First-principles data

AlN (aluminum nitride), aluminum-site calcium
functional: PBE0
transition level above valence band (+1/0): 0.83 eV
transition level above valence band (0/-1): 1.40 eV

α-alumina, aluminum-site lanthanum complexed with an oxygen-site vacancy
functional: HSE06 hybrid DFT
transition level above valence band (-1/-2): 7.94 eV
transition level below conduction band (-1/-2): 0.16 eV

Ga2SiSe (I-42d), B on Si's site
functional: r2SCAN with HSE06 band edges
transition level above valence band (0/-1): 0.03 eV
transition level below conduction band (0/-1): 1.72 eV

MgO (magnesium oxide), magnesium-site titanium
functional: r2SCAN with HSE06 band edges
transition level above valence band (+2/+1): 3.40 eV
transition level below conduction band (+2/+1): 3.15 eV
transition level above valence band (+1/0): 5.01 eV
transition level below conduction band (+1/0): 1.53 eV

GeHf3O8 (P-43m), hafnium self-interstitial
functional: r2SCAN with HSE06 band edges
transition level above valence band (+4/+3): 3.07 eV
transition level below conduction band (+4/+3): 3.04 eV
transition level above valence band (+3/+2): 3.43 eV
transition level below conduction band (+3/+2): 2.67 eV

lonsdaleite silicon, indium at a substitutional site
functional: r2SCAN with HSE06 band edges
transition level above valence band (0/-1): 0.04 eV
transition level below conduction band (0/-1): 0.93 eV
experiment: Si (Fd-3m): defect level above the valence band 0.157 eV (for In, shallow acceptor); Si (diamond, Fd-3m): defect level above the valence band 0.16 eV (for In, acceptor)

AgAlHg2Te4 (I-42m), mercury-site vacancy
functional: HSE06 hybrid DFT
transition level above valence band (0/-2): 0.29 eV
transition level below conduction band (0/-2): 0.68 eV

m-hafnium oxide, hafnium-site phosphorus
functional: r2SCAN with HSE06 band edges
transition level above valence band (+1/-1): 3.02 eV
transition level below conduction band (+1/-1): 2.67 eV

Sr2ZnP2 (Ibam), Cr on Zn's site
functional: r2SCAN+rVV10 with HSE06 band edges
remark: further charges may be stable
transition level above valence band (+2/+1): 0.37 eV
transition level below conduction band (+2/+1): 1.03 eV
transition level above valence band (+1/0): 0.65 eV
transition level below conduction band (+1/0): 0.75 eV
transition level above valence band (0/-1): 1.02 eV
transition level below conduction band (0/-1): 0.38 eV

ecandrewsite (zinc metatitanate), zinc-site iron
functional: r2SCAN with HSE06 band edges
remark: further charges may be stable
transition level above valence band (+3/+1): 0.97 eV
transition level below conduction band (+3/+1): 3.80 eV
transition level above valence band (+1/0): 3.05 eV
transition level below conduction band (+1/0): 1.72 eV
transition level above valence band (0/-1): 4.12 eV

KNa2O9P3 (P-1), potassium-site vacancy
functional: r2SCAN with HSE06 band edges
remark: further charges may be stable
transition level above valence band (0/-1): 1.93 eV
transition level below conduction band (0/-1): 5.23 eV

BiCu2LaO2S2 (P4mm), copper-site vacancy
functional: HSE06 hybrid DFT
transition level above valence band (0/-1): 0.02 eV
transition level below conduction band (0/-1): 1.40 eV

melilite-type barium magnesium disilicate, barium-site vacancy
functional: HSE06 hybrid DFT
remark: further charges may be stable
transition level above valence band (-1/-2): 1.34 eV
transition level below conduction band (-1/-2): 4.92 eV

pseudowollastonite-type barium germanate, oxygen-site nitrogen, 8f (0.11, 0.31, 0.75)
functional: r2SCAN with HSE06 band edges
remark: further charges may be stable
transition level above valence band (+2/0): 0.51 eV
transition level below conduction band (+2/0): 4.91 eV
transition level above valence band (0/-1): 2.36 eV
transition level below conduction band (0/-1): 3.06 eV

Ga2GeTe (I-42d), Ge on Te's site
functional: r2SCAN+rVV10 with HSE06 band edges
remark: further charges may be stable
transition level above valence band (-1/-2): 0.13 eV
transition level below conduction band (-1/-2): 1.00 eV

spinel Sn3N4 (Fd-3m), Nb on Sn's site, site 8a at 0.12 0.12 0.12
functional: DD-RSH-CAM
transition level above valence band (+1/0): 1.66 eV
transition level below conduction band (+1/0): 0.00 eV

amorphous lanthanum-oxygen (40 at.% La and 60 at.% O), lanthanum-site manganese, averaged over sites
functional: r2SCAN meta-GGA
remark: the same calculation in HSE06 failed its lab check; a learned potential made the glass
transition level above valence band (+2/+1): 0.50 eV
transition level above valence band (+1/0): 1.27 eV
transition level above valence band (0/-1): 2.26 eV
transition level above valence band (+2/0): 0.89 eV

Bi6O12Se (R-3), oxygen-site vacancy, 18f (0.04, 0.16, 0.89)
functional: r2SCAN with HSE06 band edges
remark: further charges may be stable
transition level above valence band (+2/0): 1.17 eV
transition level below conduction band (+2/0): 1.86 eV

I-copper tungsten sulfide, copper-site vacancy
functional: r2SCAN+rVV10 with HSE06 band edges
transition level above valence band (0/-1): 0.20 eV
transition level below conduction band (0/-1): 2.13 eV

MgAs4 (P41212), interstitial H
functional: r2SCAN with HSE06 band edges
transition level above valence band (+1/-1): 1.08 eV
transition level below conduction band (+1/-1): 0.39 eV

BaMgF4 (barium magnesium fluoride) (Cmc21), magnesium-site lithium
functional: HSE06 hybrid DFT
transition level above valence band (0/-1): 1.35 eV
transition level below conduction band (0/-1): 7.97 eV

beta-silicon nitride, silicon-site boron
functional: r2SCAN with HSE06 band edges
transition level above valence band (0/-1): 1.03 eV
transition level below conduction band (0/-1): 4.74 eV